First-principles data

Calculations on the (0001) surface of tetradymite-type Sb2Te2Se (R-3m) (ending in Te over Sb) with r2SCAN+rVV10 yield a cleavage energy of 19.8 meV/Å² and a tensile surface stress averaged over directions of 0.1 N/m.